Formula; Space group; Method; Result
Ti₃Ga₂Al₃ intermetallic; Pmmm; r²SCAN; "cell volume 124.4 Å³; number of atoms in the cell 8"
Li₁₂K₃RbSi₄O₁₆; I4/m; r²SCAN; "cell volume 787.7 Å³; number of formula units Z 2"
In2O; P-3m1; r²SCAN; "cell volume (Z = 1) 61.38 Å³; volume per atom 20.46 Å³"
Sr₄AgTe₅ (strontium silver telluride); I4/m; r²SCAN; "cell volume 712.4 Å³; number of atoms in the cell 20"
Pt₂ZnGa₂ intermetallic; P-3m1; r2SCAN+rVV10; "cell volume 79.85 Å³; number of formula units Z 1"
Al3InSe4; Cm; rev-vdW-DF2; "cell volume (16 atoms) 418.5 Å³; volume per atom 26.15 Å³"
vanadium monoselenide; Cmcm; GGA-PBEsol; "cell volume 134.3 Å³; number of atoms in the cell 8; volume per atom 16.79 Å³"
Hg₄CdSe₂Te₃; R3m; r²SCAN; "cell volume (hexagonal axes) 993.5 Å³; number of atoms in the cell 30"